Compound & Symmetry & Theory & Remark & Result \\
\hline
CaLaMnFeO6 & Pc & r2SCAN+U & - & cell volume 226.2 Å³; number of formula units Z 2 \\
C₆H₁₀N₂₂O₄ & P1̄, No. 2 & rVV10 & - & conventional cell volume 419.4 Å³; number of atoms in the cell 42; volume per atom 9.986 Å³ \\
Ti₆AlInN₂ & P4/mmm, No. 123 & r2SCAN & - & unit cell volume (10 atoms) 143.1 Å³ \\
SrCaRu₂O₆ & P4/mmm, No. 123 & SCAN & doubtful: the run may have ended in a false, metastable or unconverged electronic or spin state & conventional cell volume 118.6 Å³; number of formula units Z 1; volume per atom 11.86 Å³ \\